{"formula": "SnZnS2", "sg": "R-3m", "xc": "MACE-MPA-0 (machine-learned potential)", "conventional cell volume (hexagonal axes) [Å³]": 246.7, "number of atoms in the cell": 12, "volume per atom [Å³]": 20.56}
{"formula": "K2ZnPbO4", "sg": "P2/m", "xc": "HSE06", "unit cell volume (Z = 1) [Å³]": 114.0, "volume per atom [Å³]": 14.24}
{"formula": "YAlN2", "sg": "P3m1", "xc": "PET-OMat-S+D3(BJ) (machine-learned potential)", "unit cell volume [Å³]": 168.2, "number of formula units Z": 3, "volume per atom [Å³]": 14.02}
{"formula": "Sr3MgSe4", "sg": "P4/mmm", "xc": "PBEsol", "volume of the unit cell (Z = 1) [Å³]": 222.4}
{"formula": "10H-carborundum", "sg": "P3m1", "xc": "HSE06", "volume of the unit cell [Å³]": 205.6, "number of formula units Z": 10, "volume per atom [Å³]": 10.28}
{"formula": "La3Po4", "sg": "I-43d", "xc": "r2SCAN+rVV10", "unit cell volume [Å³]": 969.1, "number of atoms in the cell": 28, "volume per atom [Å³]": 34.61}
{"formula": "cubic perovskite potassium metaniobate", "xc": "SCAN", "volume of the conventional unit cell (5 atoms) [Å³]": 63.55, "volume per atom [Å³]": 12.71}
{"formula": "W2CuAl5", "sg": "P4/mmm", "xc": "EAM (force field)", "unit cell volume (8 atoms) [Å³]": 129.3}
{"formula": "VSn2S2Se4", "sg": "P3m1", "xc": "rVV10", "cell volume V (9 atoms) [Å³]": 216.1, "volume per atom [Å³]": 24.01}
{"formula": "tantalum iridium tetratelluride (TaIrTe4)", "sg": "Pmn21", "xc": "PBE+D3(BJ)", "unit-cell volume (Z = 4) [Å³]": 606.0}
{"formula": "C14 Laves phase MgZn2", "xc": "PBE", "cell volume V [Å³]": 200.7, "number of formula units Z": 4}
{"formula": "Ir2PtCuAl8", "sg": "C222", "xc": "PBEsol", "cell volume V [Å³]": 372.3, "number of formula units Z": 2, "volume per atom [Å³]": 15.51}